Calculated properties

Formula, Symmetry, Method, Electronic permittivity with the gap widened to HSE06's, Static permittivity with the gap widened to HSE06's
gamma-CuBr, F-43m, "PBEsol, with the gap widened to HSE06's", 4.8, 7.2